DFT results

Task: estimate the r2SCAN result for Ba₂Zn₃Al₄Ge (space group #115).
Answer: plasma frequency 3.70 eV, rms Fermi velocity ⟨v_F²⟩^(1/2) 6.15 ×10⁵ m/s, electrical resistivity times electron MFP 24.1 ×10⁻¹⁶ Ω m², minimum unscreened plasma frequency 2.50 eV, largest intraband plasma frequency 4.17 eV and ρ × λ (best axis) 19.6 ×10⁻¹⁶ Ω m²

Task: estimate the r2SCAN result for MgSi₂B₁₂ (space group #62).
Answer: electron DOS effective mass 1.2 m0, NC (300 K) 3.3e+19 cm^-3, energy distance from the lowest conduction band to the next 0.19 eV, mh 1.5 m0, DOS effective mass m*_DOS (holes) 3.9 m0 and VB effective density of states at 300 K 1.9e+20 cm^-3

Q: What does r2SCAN give for Y2Rh4Ga3 (space group Cmce)?
A: The R at λ = 450 nm is 53 %, the R at λ = 550 nm is 55 %, the R at λ = 633 nm is 58 % and the R at λ = 650 nm is 58 %.

Q: What does PBEsol with the coupling to phonons give for calcium diboride (space group #191)?
A: The γ is 4.07 mJ/(mol K²).

Q: What does r2SCAN give for Ti₃VC₄ (space group #65)?
A: The mean linear thermal expansivity at 1000 K is 9.1 ×10⁻⁶ K⁻¹ and the mean linear thermal expansivity at 1300 K is 9.2 ×10⁻⁶ K⁻¹.

Task: estimate the r2SCAN result for a (001)-oriented surface of Ca₃Pt₄Al₇ (space group #12).
Answer: adsorption energy of intact N₂ (r²SCAN) -0.30 eV

Task: estimate the r²SCAN+rVV10 result for NaSnSb (space group #186).
Answer: imaginary part of the interband dielectric function at 0.5 eV 0.02, imaginary part of the interband dielectric function at 0.75 eV 0.29, imaginary part of the interband dielectric function at 1 eV 0.39, imaginary part of the interband dielectric function at 1.25 eV 0.74, imaginary part of the interband dielectric function at 1.5 eV 2.5 and imaginary part of the interband dielectric function at 2 eV 11

Task: estimate the r2SCAN result for MgSiAsP (space group #24) (evaluated at temperature T = 600 K).
Answer: median phonon mean free path for heat conduction 86 nm, median velocity of the phonons responsible for heat conduction 3.2 km/s and median heat-carrier lifetime 22 ps

Q: What does HSE06 give for Sr3PbO4 (space group Fmm2)?
A: The calculated smallest direct gap is 3.43 eV and the calculated Eg (with SOC) is 2.70 eV.

Q: What does r²SCAN+rVV10 give for SrCa₃Al₂Ge₂O₁₂ (space group #6)?
A: The bulk modulus is 189 GPa.

Q: What does r2SCAN give for a (121)-oriented surface of Y₃Zn₄Ga₄ (space group #71) (top layer Zn, then Ga)?
A: The vacuum work function is 3.98 eV.

Q: What does HSE06 give for CuTiTaO₅ (space group #12)?
A: The calculated smallest direct gap is 2.60 eV and the calculated Eg (with SOC) is 2.20 eV.

Task: estimate the r2SCAN result for TiNbPd₂ (space group #123).
Answer: DOS at the Fermi level 0.87 per eV per atom

Q: What does HSEsol give for a (100) film of Pd8Au3 (about 8 Å thick ({510} on the underlying cubic axes))?
A: The calculated bandgap energy is 0.00 eV.

Q: What does SevenNet-0+D3(BJ) (machine-learned potential) give for Li₂Al₂Se₃Te (space group #5)?
A: The mean atomic volume is 23.9 Å³ per atom.

Q: What does r2SCAN give for La₁₂Si₆Bi (space group #204)?
A: The average QTAIM atomic volume of La is 29.7 Å^3, the average QTAIM atomic volume of Si is 28.9 Å^3 and the average QTAIM atomic volume of Bi is 48.7 Å^3.

Q: What does PBEsol give for Ga3PBi2 (space group P4/mmm)?
A: The N(E) within ~0.2 eV of EF is 0.465 states/eV per atom.

Task: estimate the WC result for Y2CN2O2 (space group P-3m1).
Answer: calculated bandgap energy 3.97 eV

Q: What does r²SCAN with spin–orbit coupling give for ErAgPb (space group P-62m) (remark: The undoped crystal's own electrons and holes change the coefficient by 10 μV/K or more up to 10²⁰ per cm³ at 300 K, up to 10²¹ at 600 K and up to 10²¹ at 900 K, and the second set's often at heavier doping and lower temperature too. Those values, of which some even have their sign reversed, hang on the overlap, and on giving electrons and holes the same relaxation time. r2SCAN can close a real gap. In the DFT code and without spin-orbit coupling, HSE06 gives these bands no gap)?
A: The Seebeck coefficient S of the undoped material at 300 K is -14 μV/K, the Seebeck coefficient S of the undoped material at 600 K is -12 μV/K and the Seebeck coefficient S of the undoped material at 900 K is -4 μV/K.

Q: What does r²SCAN with HSE06 band edges give for a boron substitutional on silicon in potassium disilicate (space group #9) (Wyckoff 4a (0.34, 0.48, 0.64), at the chemical potential limit that most favors the defect)?
A: The defect formation energy at mid-gap is 0.80 eV.

Task: estimate the r2SCAN result for Ba₂Mg₃Ag₂ (space group #12).
Answer: modulus of rigidity 14.5 GPa, Young modulus 37.2 GPa, Poisson ratio (ν) 0.28, ρ 4.45 g/cm3, modulus of hydrostatic compression 28.2 GPa and elastic anisotropy index Aᵁ 0.57

Q: What does r²SCAN+rVV10 give for CaIn₃ (space group #194)?
A: The formation energy from the elements is -0.41 eV/atom.

Q: What does r2SCAN give for M'-europium orthotantalate?
A: The effective mass mn* for electrons 6° away from [101̄] is 20 m0 and the effective mass mn* for electrons 4° away from [101] is 34 m0.

Q: What does HSE06 give for V on Zn's site in HgZn2Se3 (space group Cc) (site 4a at 0.0 0.42 0.0)?
A: The (+1/0) CTL above the VBM is 1.19 eV and the donor ionization energy (+1/0) is 0.25 eV.

Task: estimate the r²SCAN+rVV10 result for RuO₂(110) on PrHg(100), coincidence cell 4.
Answer: ideal work of separation 5.45 J m⁻², closest atomic contact across the interface 2.23 Å and contact potential difference 2.54 eV

Q: What does HSE06 give for Cu2CdSnS2TeSe (space group P1)?
A: The calculated bandgap energy is 0.88 eV.

Task: estimate the r2SCAN result for La2YScO6 (space group P-6m2).
Answer: calculated smallest valence-to-conduction band gap at the same k-point 2.080 eV

Q: What does r2SCAN give for Ti₂In₂C (space group #166)?
A: The partial DOS of Ti 3d states at EF per eV and Ti atom is 0.66, the partial DOS of In 5s states at EF per eV and In atom is 0.043, the partial DOS of In 5p states at EF per eV and In atom is 0.27 and the partial DOS of C 2p states at EF per eV and C atom is 0.039.

Q: What does r²SCAN+U+rVV10 give for CsPmMnBr6 (space group P312)?
A: The formation energy from the elements is -1.81 eV/atom.

Task: estimate the r2SCAN result for YTi₂Al₂₀ (space group #227).
Answer: volume-normalised absorption cross-section of a small spherical particle in water over 400–700 nm 10 μm²/μm³ and volume-normalised absorption cross-section of a small spherical particle in water over 700–1350 nm 2.1 μm²/μm³

Task: estimate the r²SCAN+U result for Ba3YFe2O9 (space group P-3m1).
Answer: mean net atomic charge of Ba from Bader analysis 1.58 e, mean net atomic charge of Y from Bader analysis 2.17 e, mean net atomic charge of Fe from Bader analysis 1.95 e and mean net atomic charge of O from Bader analysis -1.20 e

Task: estimate the r²SCAN+rVV10 with HSE06 band edges result for In₆WO₁₂(0001)/K₂Te(111).
Answer: band offset VBM(In₆WO₁₂) − VBM(K₂Te) -2.20 eV and band offset CBM(In₆WO₁₂) − CBM(K₂Te) -1.26 eV